Simulation summary

Compound & Symmetry & Case & Method & Remark & Result & observed \\
\hline
Nd2(CN2)S2 & C2/m & - & r²SCAN & - & conduction-band effective mass at 7° from the a axis 0.85 m_0; electron effective mass along b 1.2 m_0; m$_{e}$* at 7° from the ab-plane normal 1.5 m_0 & - \\
scheelite-type ThGeO$_{4}$ & - & - & r²SCAN & - & shear modulus 71 GPa; modulus of elasticity 189 GPa & - \\
In2SiTe6 & C2/c & - & r2SCAN+rVV10 & - & band gap pressure coefficient -176 meV/GPa; calculated band-gap deformation potential dE_g/d ln V 2.00 eV; calculated slope of the minimum direct gap vs. ln(V/V$_{0}$) 0.73 eV; bulk modulus under hydrostatic loading 11.4 GPa & - \\
ZnAl2SiAs4 & I-42m & - & HSE & - & volume 22 Å3/atom & - \\
tetragonal Cu$_{5}$Pt$_{4}$(001) surface & I4/mmm, tetragonal & 3.8 Å thick & GAM & doubtful: it includes the strain energy of another functional's geometry & specific surface energy 1.6 J m-2 & - \\
orthorhombic TiBaO$_{3}$ & - & barium interstitial ($\mathrm{Ba_{i}}$) & HSE & By its imaginary polar vibration the perfect crystal would distort at 0 K, and these numbers are for the undistorted form & zero-phonon line for hole capture in charge state +1 3.37 eV; reorganisation energy λ for hole capture by a centre of charge +1 1.12 eV; avg. phonon energy (h⁺ capture at q = +1) 71 meV; HR factor S, lower limit (h⁺ capture, charge state +1) 15.8; classical barrier for nonradiative hole capture in charge state +1 1.13 eV; luminescence peak if a centre of charge +1 captures a hole radiatively 2.25 eV & - \\
trigonal CaBa$_{2}$Te$_{3}$ & P$\bar{3}$m1, trigonal & - & r2SCAN+rVV10 shifted to the HSE06 gap & - & n$_{⊥c}$ (λ = 589 nm) 2.57; refractive index at 589 nm for light polarized along c 2.59 & - \\
baddeleyite (ZrO$_{2}$) & - & - & GGA-PBEsol & - & static relative permittivity 21 & static permittivity 25 (monoclinic) \\
trigonal Ga$_{2}$AgPd$_{2}$Sc & P$\bar{3}$m1, trigonal & - & r²SCAN & - & λ$_{dip}$ (reflectance) 420 nm; reflectivity at the dip 40 % & - \\
C5H9Al3FN2O12P3 & P-1 & - & r2SCAN+rVV10 & - & NN H–C separation 1.08 Å; NN N–C separation 1.33 Å; NN P–O separation 1.51 Å; NN Al–O separation 1.73 Å; NN Al–F separation 1.86 Å & - \\
orthorhombic SnFeNiMgSe$_{4}$ & Pma2, orthorhombic & - & r2SCAN+rVV10 & - & mass per unit volume 5.47 g cm⁻³; energy relative to competing phases 80 meV per atom; cohesive energy 3.83 eV per atom; density of states at the Fermi level 0.44 per eV per atom & - \\
layered hexagonal MoMgN$_{2}$ & - & - & HSE & - & net magnetic moment μ 0.0 μ_B/atom & - \\
tetragonal Ag$_{2}$CaO$_{4}$ & I4$_{1}$/a, tetragonal & silver vacancy defect ($\mathrm{Vac_{Ag}}$) & r2SCAN with HSE06 band edges & - & number of unpaired electrons in the +3 charge state 0.00; number of unpaired electrons in the +2 charge state 1; number of unpaired electrons in the +1 charge state 0.00; number of unpaired electrons in the 0 charge state 1; number of unpaired electrons in the -1 charge state 0.00 & - \\
trirutile Al$_{2}$TeO$_{6}$(100) surface & - & terminated by 3 O over Al$_{2}$Te & r²SCAN & - & occupied surface-state level above the bulk VBM 0.70 eV; E$_{CBM}$ − E$_{SS}$ (lowest unoccupied surface state) 0.48 eV; isotropic part of the surface stress tensor (positive for tension) 1.5 N/m & - \\
orthorhombic NiCaGe$_{2}$ & Cmcm, orthorhombic & - & r²SCAN & - & ħω_p (intraband, unscreened) 4.90 eV; minimum Drude plasma frequency over polarization directions 3.96 eV; lowest plasmon energy 15.50 eV; Q$_{LSP}$ (−ε′/ε″) at 633 nm 0.07; solar absorptivity of the opaque material 45 %; VLT (10 nm film) 41 % & - \\
rhombohedral AlCdSbSe & R3m, rhombohedral & - & r2SCAN+rVV10 & - & formation enthalpy -0.5 eV per atom & - \\